Simulation summary

| formula | symmetry | theory | plasma frequency [eV] | rms Fermi velocity [×10⁵ m/s] | resistivity times mean free path [×10⁻¹⁶ Ω m²] | lowest plasma frequency [eV] | highest plasma frequency [eV] | resistivity times mean free path along best axis [×10⁻¹⁶ Ω m²] |
|---|---|---|---|---|---|---|---|---|
| IrCeH₃ | Cmcm, no. 63 | r2SCAN meta-GGA | 3.62 | 5.31 | 24.4 | 0.84 | 6.13 | 9.04 |
| La3Cu2In4 | C2/m | r2SCAN meta-GGA | 2.27 | 2.78 | 29.6 | 2.10 | 2.53 | 22.9 |
| YbRa₂B₆O₁₂ | R3̄, no. 148 | r2SCAN meta-GGA | 0.75 | 1.50 | 325 | 0.69 | 0.86 | 278 |
| Pd₄NbMg₃ | P4/mmm, no. 123 | r2SCAN meta-GGA | 5.25 | 6.43 | 12.4 | 4.99 | 5.73 | 11.1 |
| SrZn2AlGe | Imm2 | r2SCAN meta-GGA | 4.65 | 8.57 | 20.7 | 2.63 | 5.46 | 15.5 |
| Ba₂Pd₄Ge₃Bi | P4̄m2, no. 115 | r2SCAN meta-GGA | 3.92 | 4.95 | 18.5 | 2.49 | 4.46 | 14.3 |
| Au₅Ni | Cmmm, no. 65 | r2SCAN meta-GGA | 4.91 | 5.78 | 13.2 | 4.52 | 5.32 | 12.6 |
| Sc5NiZn4 | P4/mmm | r2SCAN meta-GGA | 4.35 | 4.29 | 11.8 | 3.98 | 4.52 | 11.1 |
| V₄YCa₃O₁₂ | Pm, no. 6 | r2SCAN+U | 1.66 | 3.50 | 62.5 | 0.01 | 2.20 | 36.9 |
| SnGa₂Y₂ | Cmmm, no. 65 | r2SCAN meta-GGA | 3.43 | 4.75 | 21.9 | 3.10 | 3.60 | 19.8 |
| In₆Rh₅ | Immm, no. 71 | r2SCAN meta-GGA | 3.89 | 5.20 | 18.9 | 3.21 | 4.93 | 11.3 |
| ZrRhAu2 | P4/nmm | r2SCAN meta-GGA | 4.80 | 5.32 | 12.3 | 4.68 | 4.86 | 11.5 |
| Al₈Pt₃La₃ | C2/m, no. 12 | r2SCAN meta-GGA | 2.76 | 3.62 | 26.1 | 2.22 | 3.25 | 17.7 |
| Y3ZrAl8 | P3m1 | r2SCAN meta-GGA | 3.07 | 3.76 | 21.3 | 2.60 | 3.28 | 18.1 |
| ZnMn₂C | P6₃/mmc, no. 194 | r2SCAN meta-GGA | 3.36 | 3.72 | 17.5 | 2.40 | 3.75 | 14.7 |
| Al₄ZnPt₃Ca₂ | P4̄m2, no. 115 | r2SCAN meta-GGA | 5.06 | 6.14 | 12.4 | 3.44 | 5.70 | 9.71 |
| Mg5Ag4Al | P4/mmm | r2SCAN meta-GGA | 7.24 | 11.4 | 11.2 | 7.04 | 7.34 | 10.8 |
| Bi₈ZnBa₄ | Pmm2, no. 25 | r2SCAN+rVV10 | 3.59 | 7.49 | 31.4 | 0.89 | 4.62 | 19.9 |
| Rh₅Ti₂Si | Pbam, no. 55 | r2SCAN meta-GGA | 2.60 | 2.91 | 22.2 | 1.96 | 3.22 | 14.3 |
| Sc2Cr4Ge3C3 | C2/c | r2SCAN meta-GGA | 2.30 | 2.93 | 29.7 | 1.17 | 2.79 | 21.5 |
| MoPt3Zn2 | P4/mmm | r2SCAN meta-GGA | 6.04 | 6.70 | 10.1 | 5.78 | 6.17 | 9.73 |
| AuGe₅Se₄ | I4/mmm, no. 139 | r2SCAN meta-GGA | 4.54 | 9.20 | 23.6 | 4.21 | 5.13 | 18.4 |
| AlInZr₆ | P4/mmm, no. 123 | r2SCAN meta-GGA | 3.34 | 3.71 | 16.8 | 3.25 | 3.39 | 16.4 |
| Ni₉MnCr₂ | P4/mmm, no. 123 | r2SCAN meta-GGA | 3.68 | 2.32 | 9.83 | 3.39 | 3.82 | 9.09 |